Zr$_2$AuB$_2$ (space group Cmmm, #65) | r2SCAN meta-GGA | CIELAB lightness L* 70 | colour parameter a* 1 | CIELAB b* -3 | C* value in CIELAB color space 3
Mg$_2$NiAg (space group P4/mmm, #123) | r2SCAN meta-GGA | interband contribution to ε$_2$ at 0.5 eV 70 | interband contribution to ε$_2$ at 0.75 eV 38 | interband contribution to ε$_2$ at 1 eV 16 | interband contribution to ε$_2$ at 1.25 eV 11 | interband contribution to ε$_2$ at 1.5 eV 11 | interband contribution to ε$_2$ at 2 eV 12
LiBaScS3 (space group Cmcm) | r2SCAN meta-GGA | hole mass parallel to the c-axis 0.34 m0 | hole mass along the a-axis 1.0 m0 | hole effective mass along the b axis 1.8 m0
Al9Fe4Si6Tb (space group P4_2/nmc), Mössbauer hyperfine parameters of 57Fe | r2SCAN meta-GGA | average Mössbauer isomer shift with respect to α-iron 0.13 mm/s
MoN (space group P6$_3$/mmc, #194) | SevenNet-0 (machine-learned potential) | min. optical phonon freq. at Γ (imag. as negative) 85.72 cm^-1
TiNbRu$_2$ (space group Cmcm, #63) | PET-OMat-S (machine-learned potential) | V/N 15 Å3/atom
Pb$_3$HgO$_3$ (space group R$\bar{3}$, #148) | r²SCAN+rVV10 | energy above the convex hull 96 meV per atom | atomisation energy per atom 3.65 eV/atom | density 8.74 g cm⁻³ | ΔH$_f$ (incl. SOC) -0.886 eV/atom
Li$_5$CrI$_8$ (space group Cmmm, #65) | r²SCAN+U+rVV10 shifted to the HSE06 gap | refractive index along the a axis at 589 nm 2.45 | refractive index for 589 nm light polarised parallel to the b-axis 2.45 | c-axis refractive index at 589 nm 2.48
Rb$_2$NaEuF$_6$ (space group I4/m, #87) | r²SCAN shifted to the HSE06 gap | zero-frequency electronic refractive index 1.40 | electronic dielectric constant 1.96 | refractive index at 589 nm 1.40 | double refraction at long wavelengths 0.005 | birefringence at 589 nm 0.005 | Abbe no. 130
Cs3Dy3ZrS8 (space group R-3m) | HSE06 hybrid DFT (remark: 4f levels left out) | calculated bandgap energy 2.6 eV
Ca$_2$TiVN$_4$ (space group P4mm, #99) | r2SCAN meta-GGA | E$_{form}$ -1.5 eV/atom
BaCr$_2$S$_4$ (space group Pmmn, #59) | r2SCAN meta-GGA | E$_{form}$ -1.5 eV/atom
Hf(P2S6)2 (space group I41/a), at 300 K | r2SCAN meta-GGA | heat-carrier mean free path (median) 7.0 nm | thermal-conductivity-weighted median phonon group velocity 1.6 km/s | median lifetime of heat-carrying phonons 4.1 ps
NiPS (space group Pca2$_1$, #29) | HSE06 hybrid DFT | calculated bandgap energy 0.0 eV
AgVCl5 (space group C2/c) | r²SCAN+U+rVV10 | V/N 29 Å3/atom
SiC, P migration by the interstitial mechanism, 3C, charge +3 | RPA+ on HSE06's orbitals (remark: In r2SCAN a form with the displaced host atom further from the guest, or the host further rearranged, lies up to 0.5 eV below the lowest compact form; this method missed its lab check) | barrier to long-range migration in 3D 1.73 eV
YPtGa (space group Pnma, #62), (100) surface, Y-terminated, with Ga beneath | r2SCAN meta-GGA | WF 2.7 eV
Ti$_4$FeCo (space group P4/mmm, #123) | r2SCAN meta-GGA | average Bader charge of Ti 0.74 e | average Bader charge of Fe -1.48 e | average Bader charge of Co -1.48 e
Mg$_2$Pt$_9$Sb (space group P4/mmm, #123) | r2SCAN meta-GGA | volume-normalised absorption cross-section of a small spherical particle in water over 400–700 nm 11 μm²/μm³ | volume-normalised absorption cross-section of a small spherical particle in water over 700–1350 nm 3.4 μm²/μm³
C13H9CdN5S5 (space group P-1) | r²SCAN+rVV10 shifted to the HSE06 gap | photon energy at which the direct absorption coefficient reaches 1 μm⁻¹ 3.26 eV | calculated absorption onset relative to the band gap 0.01 eV | photon energy at which the direct absorption coefficient reaches 10 μm⁻¹ 4.07 eV | 589 nm absorption coefficient due to k-conserving transitions 0.00 per μm | limiting efficiency of a 0.5-micrometre-thick solar cell based on the direct absorption spectrum 2.3 %
Sc$_4$Pt$_2$Ga (space group R$\bar{3}$m, #166) | r2SCAN meta-GGA | d$_{NN}$(Sc–Pt) 2.76 Å | d$_{NN}$(Sc–Ga) 2.87 Å
ScVN$_2$ (space group P6$_3$/mmc, #194) | r2SCAN meta-GGA | energy above the convex hull 70 meV per atom | atomisation energy per atom 6.27 eV/atom | density 5.31 g cm⁻³
TbV4Fe8 (space group I4/mmm) | r2SCAN meta-GGA | total moment (4f moments not included) 11.06 μB per formula unit | magnetization excluding 4f moments 0.73 T | P(E$_F$) in % without 4f magnetic moments 48
Ba2(OH)2ICl (space group P3m1) | r2SCAN meta-GGA | barium 5p occupation number per atom 5.9 | barium 5p band centre (filled states only, valence band top at zero) -11.12 eV | oxygen 2p occupation number per atom 5.3 | oxygen 2p band centre (filled states only, valence band top at zero) -2.34 eV | hydrogen 1s occupation number per atom 0.3 | hydrogen 1s band centre (filled states only, valence band top at zero) -4.97 eV